Task: estimate the r²SCAN result for SrLaRh2Al4 [Amm2].
Answer: λ_dip (reflectance) 520 nm and dip reflectivity R_dip 44 %

Task: estimate the r²SCAN result for Li2Mg2NiIrSn2 [No. 115].
Answer: λ_dip (reflectance) 470 nm and dip reflectivity R_dip 32 %

Task: estimate the r²SCAN result for La4MgZn2 [No. 166].
Answer: λ_dip (reflectance) 690 nm and dip reflectivity R_dip 56 %

Task: estimate the r²SCAN result for Sc2AgAl3 [P-6m2].
Answer: λ_dip (reflectance) 440 nm and dip reflectivity R_dip 38 %

Task: estimate the r²SCAN result for TlCu3S3 [No. 223].
Answer: λ_dip (reflectance) 650 nm and dip reflectivity R_dip 9 %

Q: What does r²SCAN+U give for LiV2O4 [No. 166]?
A: The λ_dip (reflectance) is 620 nm and the dip reflectivity R_dip is 4 %.

Task: estimate the r²SCAN result for ScRuRhAl [Pmmm].
Answer: λ_dip (reflectance) 700 nm and dip reflectivity R_dip 38 %

Task: estimate the r²SCAN result for La3Pt4As2 [C2/m].
Answer: λ_dip (reflectance) 410 nm and dip reflectivity R_dip 40 %

Task: estimate the r²SCAN result for ScNiRuAl [No. 216].
Answer: λ_dip (reflectance) 500 nm and dip reflectivity R_dip 40 %

Task: estimate the r²SCAN+rVV10 result for Ba2Pd4GeBi3 [No. 115].
Answer: λ_dip (reflectance) 480 nm and dip reflectivity R_dip 25 %

Task: estimate the r²SCAN result for Ti2Cu4GaAl [No. 123].
Answer: λ_dip (reflectance) 510 nm and dip reflectivity R_dip 35 %

Task: estimate the r²SCAN result for CaLaCuAg [No. 216].
Answer: λ_dip (reflectance) 620 nm and dip reflectivity R_dip 35 %

Q: What does r²SCAN give for Mg2CuAu [Fm-3m]?
A: The λ_dip (reflectance) is 670 nm and the dip reflectivity R_dip is 72 %.

Q: What does r²SCAN give for Mg2Cu6As5 [No. 139]?
A: The λ_dip (reflectance) is 410 nm and the dip reflectivity R_dip is 41 %.

Task: estimate the r²SCAN result for YPd9Zn2 [No. 123].
Answer: λ_dip (reflectance) 610 nm and dip reflectivity R_dip 51 %

Q: What does r²SCAN give for CaNi6Zn6 [Immm]?
A: The λ_dip (reflectance) is 420 nm and the dip reflectivity R_dip is 48 %.

Q: What does r²SCAN give for Pd2HfSb [No. 194]?
A: The λ_dip (reflectance) is 440 nm and the dip reflectivity R_dip is 41 %.

Q: What does r²SCAN give for Zr2Rh3In2 [R-3m]?
A: The λ_dip (reflectance) is 440 nm and the dip reflectivity R_dip is 41 %.

Task: estimate the r²SCAN result for MoAgZn2 [No. 123].
Answer: λ_dip (reflectance) 580 nm and dip reflectivity R_dip 54 %

Q: What does r²SCAN give for Mg3AuZn2 [P4/mmm]?
A: The λ_dip (reflectance) is 410 nm and the dip reflectivity R_dip is 79 %.

Task: estimate the r²SCAN result for La3Cu4P4F2 [No. 139].
Answer: λ_dip (reflectance) 440 nm and dip reflectivity R_dip 39 %

Q: What does r²SCAN give for Mg2RhAg [No. 225]?
A: The λ_dip (reflectance) is 460 nm and the dip reflectivity R_dip is 44 %.

Task: estimate the r²SCAN result for Sr3Pt2Si4 [No. 12].
Answer: λ_dip (reflectance) 410 nm and dip reflectivity R_dip 33 %

Task: estimate the r²SCAN result for Sr2ZnGa3Ge4 [No. 115].
Answer: λ_dip (reflectance) 530 nm and dip reflectivity R_dip 55 %

Q: What does r²SCAN give for La6FeNiIn2 [No. 107]?
A: The λ_dip (reflectance) is 400 nm and the dip reflectivity R_dip is 43 %.

Q: What does r²SCAN give for CaPd3Si2 [No. 74]?
A: The λ_dip (reflectance) is 620 nm and the dip reflectivity R_dip is 39 %.

Q: What does r²SCAN give for La3PtIn3Ge2 [No. 189]?
A: The λ_dip (reflectance) is 530 nm and the dip reflectivity R_dip is 50 %.

Task: estimate the r²SCAN result for Sc2HfGe2 [No. 127].
Answer: λ_dip (reflectance) 690 nm and dip reflectivity R_dip 39 %

Task: estimate the r²SCAN result for Ba2Ni4InSn [No. 164].
Answer: λ_dip (reflectance) 660 nm and dip reflectivity R_dip 46 %

Task: estimate the r²SCAN result for PdPt2Sn4 [No. 166].
Answer: λ_dip (reflectance) 540 nm and dip reflectivity R_dip 53 %

Q: What does r²SCAN give for TiW2AlC2 [No. 194]?
A: The λ_dip (reflectance) is 480 nm and the dip reflectivity R_dip is 44 %.

Task: estimate the r²SCAN result for BaRuAuP [No. 129].
Answer: λ_dip (reflectance) 460 nm and dip reflectivity R_dip 32 %